DFT results

r2SCAN+SOC gives the (001) facet of CrLaF6 (space group Fm-3m) (4.2 Å film) (remark: doubtful: it includes the strain energy of another functional's geometry) a surface energy per unit area of 0.7 J m⁻².

r2SCAN with HSE06 band edges gives a Mn atom occupying a Ga lattice site (MnGa) in Ga4AsP3 (space group P-43m) a 0–0 transition energy for electron capture starting from charge state 0 of 1.57 eV, a dFC (electron capture, initial charge state 0) of 0.17 eV, an average phonon energy for electron capture in charge state 0 of 30 meV and a PL peak position for radiative electron capture by the 0 charge state of 1.39 eV.